First-principles data

Ti2AgNiAl2 (P-6m2) / PET-OMat-S (machine-learned potential) / cell volume V: 91.81 Å³ / number of formula units Z: 1
monoclinic tantalum tetrachloride (C2/m, monoclinic) / HSEsol / cell volume V: 538.8 Å³ / number of formula units Z: 4
monoclinic Na6CdGe2 (C2/m, monoclinic) / r2SCAN+SOC / cell volume V: 469.8 Å³ / number of formula units Z: 2
trigonal TaMoS2Se2 (P3m1, trigonal) / PBE+D3(BJ) / cell volume V: 115.4 Å³ / number of atoms in the cell: 6
orthorhombic CuNi (Pmma, orthorhombic) / TM / cell volume V (Z = 2): 43.16 Å³ / volume per atom: 10.79 Å³
rhombohedral TaNbV3Al (R3m, rhombohedral) / DFT (r2SCAN) / cell volume V (hexagonal axes, 18 atoms): 272.4 Å³
CaCo2CO (Fmmm) / DFT-PBE / cell volume V: 583.4 Å³ / number of atoms in the cell: 40 / volume per atom: 14.59 Å³
rhombohedral silver aluminum sulfide (R-3m, rhombohedral) / DFT-PBEsol / cell volume V (hexagonal axes, Z = 3): 231.1 Å³ / volume per atom: 19.26 Å³
Ba3ZrHf2O9 (P4/mmm) / DFT-PBEsol / cell volume V (Z = 1): 216.8 Å³
FrNaIn2Bi2 (P-3m1) / r2SCAN+rVV10 / cell volume V: 217.8 Å³ / number of atoms in the cell: 6
rhombohedral LaNi8 (R-3m, rhombohedral) / DFT (r2SCAN) / cell volume V (hexagonal axes): 718.2 Å³ / number of atoms in the cell: 54 / volume per atom: 13.30 Å³
Ni3Al7 (Im-3m) / DFT (r2SCAN) / cell volume V: 573.6 Å³ / number of atoms in the cell: 40 / volume per atom: 14.34 Å³